Crystal; Space group; Theory; Result
W6PtAl; Pm-3; BEEF-vdW; conventional cell volume (Z = 1) 126.9 Å³
Ba4Pt8AsP3; C222; r2SCAN+D3(BJ); "conventional cell volume 837.9 Å³; number of formula units Z 2"